Calculated properties

PET-OMat-S (machine-learned potential) gives trigonal Hg6S2SeTe3 (P31m) a unit cell volume (12 atoms) of 390.4 Å³ and a volume per atom of 32.53 Å³.
r²SCAN predicts that monoclinic GeSe4Sn (C2) has a unit cell volume of 364.5 Å³ and a number of formula units Z of 2.
r²SCAN predicts that trigonal Co3Mo8N12 (P-31m) has a unit cell volume of 228.8 Å³, a number of formula units Z of 1 and a volume per atom of 9.950 Å³.
LDA predicts that cubic GeMnRhRu (F-43m) has a unit cell volume of 207.3 Å³ and a number of formula units Z of 4.
r2SCAN+rVV10 gives trigonal As5Sn4Zn2 (P-3m1) a unit cell volume (11 atoms) of 245.3 Å³.
PBEsol gives trigonal HgTe (mercury telluride) (P3221) a unit cell volume (6 atoms) of 179.6 Å³.
r2SCAN+rVV10 gives monoclinic S6SiSn4 (Cc) a unit cell volume of 1140 Å³ and a number of atoms in the cell of 44.
r2SCAN+rVV10 predicts that triclinic C30H44N2O4 (P-1) has a unit cell volume of 645.6 Å³ and a number of formula units Z of 1.